DFT results

compound & symmetry & theory & remark & result \\
\hline
CoNi4Al5 & P4/mmm & SevenNet-0 (machine-learned potential) & - & unit cell volume (Z = 1) 119.4 Å³; volume per atom 11.94 Å³ \\
TaV$_3$O$_6$ & R3 & r2SCAN+U+rVV10 & - & unit cell volume (hexagonal axes) 321.9 Å³; number of atoms in the cell 30 \\
ZrCdIn$_2$ & P4/mmm & GGA-PBEsol & - & unit cell volume (Z = 1) 83.80 Å³ \\
CoNiSi2 & Pmc21 & rev-vdW-DF2 & - & unit cell volume (8 atoms) 94.88 Å³ \\
Sr2Au2SbAs & Pmmn & r2SCAN+rVV10 & - & unit cell volume 312.2 Å³; number of formula units Z 2 \\
defect chalcopyrite HgGa2Se4 & I-4 & optB88-vdW & - & unit cell volume 371.0 Å³; number of atoms in the cell 14 \\
Cu2Mg(PO4)2 & P1 & r2SCAN+U+rVV10 & - & unit cell volume (13 atoms) 139.8 Å³ \\
Ag3HgSe2 & R32 & SevenNet-l3i5 (machine-learned potential) & doubtful: it relaxed to a cell whose proportions differ from the given one's by over 8% & unit cell volume (hexagonal axes, 18 atoms) 421.5 Å³ \\
In$_4$Se$_3$S & P3m1 & PET-OMAD-S+D3(BJ) (machine-learned potential) & - & unit cell volume (8 atoms) 213.0 Å³; volume per atom 26.63 Å³ \\
Sr$_2$BeTeO$_6$ & Fm-3m & r²SCAN & - & unit cell volume 452.0 Å³; number of formula units Z 4; volume per atom 11.30 Å³ \\
Ga3O3(BO3) & P63/m & r²SCAN & - & unit cell volume (Z = 2) 201.8 Å³ \\
SrAlGeH & P3m1 & GGA-PBEsol & - & unit cell volume (4 atoms) 75.09 Å³; volume per atom 18.77 Å³ \\